Simulation summary

According to r²SCAN, Cu2BeGeSe4 (I-4, #82) has a unit cell volume (Z = 2) of 324.2 Å³. According to r²SCAN, Pd3Zn5 (Cmmm, #65) has a cell volume V of 224.0 Å³ and a number of formula units Z of 2. According to r²SCAN+SOC, SrRu2S4O2 (C2, #5) has a volume of the unit cell (18 atoms) of 340.7 Å³. At the r²SCAN level, Sr2Pd2ZnGa (Ibam, #72) shows a conventional cell volume (Z = 4) of 573.6 Å³ and a volume per atom of 23.90 Å³. According to rev-vdW-DF2, MgMnCl4 (P2/m, #10) has a unit cell volume of 133.0 Å³ and a number of formula units Z of 1. At the r²SCAN level, LaPtSb (P3m1, #156) shows a cell volume V of 76.89 Å³ and a number of formula units Z of 1. At the PBEsol level, spinel nickel cobalt sulfide shows a unit cell volume (Z = 8) of 781.8 Å³. At the r²SCAN level, FeNi2 (C2/m, #12) shows a cell volume of 132.1 Å³ and a number of atoms in the cell of 12. According to PBEsol, Ni3AuSn6 (R-3m) has a conventional cell volume (hexagonal axes, 30 atoms) of 586.6 Å³ and a volume per atom of 19.55 Å³. According to r²SCAN+rVV10, TbLu3Br6 (P2/m, #10) has a unit-cell volume of 662.8 Å³ and a number of formula units Z of 2. At the PBEsol level, ZrNiB4 (Cmmm, #65) shows a unit cell volume (Z = 4) of 209.4 Å³. At the r²SCAN level, CsLiMoS4 (F-43m) shows a unit cell volume of 1130 Å³, a number of atoms in the cell of 28 and a volume per atom of 40.35 Å³. According to r²SCAN+rVV10, Li3AlS3 (C2/m) has a cell volume of 495.9 Å³ and a number of atoms in the cell of 28. According to rVV10, Si2S3 (R-3m) (remark: doubtful: it relaxed to a cell whose proportions differ from the given one's by over 8%) has a volume of the conventional unit cell (hexagonal axes, 15 atoms) of 270.7 Å³. According to optB88-vdW, AgCuTcCl6 (R3, #146) has a volume of the conventional unit cell (hexagonal axes) of 595.3 Å³ and a number of formula units Z of 3. At the PET-OMat-S (machine-learned potential) level, TlSbTe2 (thallium antimony telluride) (R3m, #160) shows a cell volume (hexagonal axes, Z = 3) of 423.2 Å³.